a-Al2O3-Ta2O5-HfO2 (molar ratio 39.7:32.8:27.6) / r2SCAN+rVV10 (remark: a learned potential made the glass) / electronic dielectric constant 3.74 / static dielectric constant 15.3
a-ZnO-SnO2 (30 mol% SnO2, balance ZnO) / r2SCAN+rVV10 (remark: a learned potential made the glass) / electronic dielectric constant 4.31 / static dielectric constant 14.8
a-SiO2-Li2O (molar ratio 80.2:19.8) / r2SCAN+rVV10 (remark: a learned potential made the glass) / electronic dielectric constant 2.33 / static dielectric constant 5.43
amorphous Si95B5 oxynitride with 20% N / r2SCAN+rVV10 (remark: a learned potential made the glass; the cells have voids) / electronic dielectric constant 2.39 / static dielectric constant 4.33
a-Si0.95B0.05O0.63N0.9 / r2SCAN+rVV10 (remark: a learned potential made the glass) / electronic dielectric constant 3.37 / static dielectric constant 7.19
a-TiO2-Ta2O5-ZnO (molar ratio 78.5:7.5:14) / r2SCAN+rVV10 (remark: a learned potential made the glass) / electronic dielectric constant 5.25 / static dielectric constant 28.7
amorphous Bi55Te45 oxide / r2SCAN+rVV10 (remark: a learned potential made the glass) / electronic dielectric constant 4.93 / static dielectric constant 28.6
a-Te37Se32Ge31 / r2SCAN+rVV10 (remark: a learned potential made the glass) / electronic dielectric constant 10.5 / static dielectric constant 19.2
a-PbO-ZrO2-Al2O3 (molar ratio 42.4:40:17.6) / r2SCAN+rVV10 (remark: a learned potential made the glass) / electronic dielectric constant 4.39 / static dielectric constant 19.2
a-In2O3-SnO2-GeO2 (molar ratio 24.2:48.4:27.3) / r2SCAN+rVV10 (remark: a learned potential made the glass) / electronic dielectric constant 4.09 / static dielectric constant 13.8
a-Se50Sb33As17 / r2SCAN+rVV10 (remark: a learned potential made the glass) / electronic dielectric constant 12.0 / static dielectric constant 27.4
a-Ta2O5-HfO2-GeO2-WO3 (molar ratio 22.7:42.9:27:7.4) / r2SCAN+rVV10 (remark: a learned potential made the glass) / electronic dielectric constant 3.86 / static dielectric constant 15.8
a-TiO2-SiO2-Nb2O5 (molar ratio 41.7:39.3:19) / r2SCAN+rVV10 (remark: a learned potential made the glass) / electronic dielectric constant 3.73 / static dielectric constant 13.4